PBEsol run on Hg₂Mn₂STe₃ in R3m, no. 160 (remark: not the ground state) finished: cell volume (hexagonal axes) = 717.2 Å³, number of formula units Z = 3
r2SCAN+U+rVV10 run on MnGeO2Br in P21/m finished: cell volume = 165.9 Å³, number of formula units Z = 2, volume per atom = 16.59 Å³
vdW-DF2 run on KTlBiH in P3m1 finished: cell volume (Z = 1) = 135.0 Å³
r2SCAN+U run on Cs2Rb4Mn2O5 in P42/mnm finished: cell volume = 624.0 Å³, number of atoms in the cell = 26